beta-HfMo2O8 (space group #15), holes | HSE06 + SOC | max. power factor/τ (T = 300 K): 15 ×10¹⁰ W/(m K² s) | max. power factor/τ (T = 600 K): 20 ×10¹⁰ W/(m K² s) | max. power factor/τ (T = 900 K): 20 ×10¹⁰ W/(m K² s)